First-principles data

crystal  symmetry  case  functional  result  experiment
monoclinic ordered ZnSiAs1.5P0.5  C2, no. 5  temp. 600 K  r²SCAN  lattice thermal conductivity 9.4 W/(m K); isotopically pure lattice thermal conductivity 9.5 W/(m K); lattice thermal conductivity in 100 nm grains 4.2 W/(m K); lattice thermal diffusivity 4.9 mm²/s; isochoric heat capacity 1.93 MJ/(m³ K); heat capacity weighted anharmonic linewidth percent of frequency 1.6  -
hexagonal lutetium(III) oxide  -  temp. 300 K  r²SCAN  lattice thermal conductivity 4.9 W/(m K); isotopically pure lattice thermal conductivity 4.9 W/(m K); lattice thermal conductivity in 100 nm grains 3.8 W/(m K); lattice thermal diffusivity 1.8 mm²/s; isochoric heat capacity 2.65 MJ/(m³ K); heat capacity weighted anharmonic linewidth percent of frequency 3.8  Lu2O3 (cubic, Ia-3): thermal conductivity = 12.5 W/(m K)
cubic Ba2AuScO6  Fm-3m, no. 225  temp. 300 K  r²SCAN  lattice thermal conductivity 7.1 W/(m K); isotopically pure lattice thermal conductivity 7.1 W/(m K); lattice thermal conductivity in 100 nm grains 4.6 W/(m K); lattice thermal diffusivity 2.9 mm²/s; isochoric heat capacity 2.48 MJ/(m³ K); heat capacity weighted anharmonic linewidth percent of frequency 1.8  -
hexagonal tungsten telluride  P-6m2, no. 187  temp. 600 K  r2SCAN+rVV10  lattice thermal conductivity (a) 14 W/(m K); lattice thermal conductivity (b) 14 W/(m K); lattice thermal conductivity (c) 0.50 W/(m K)  -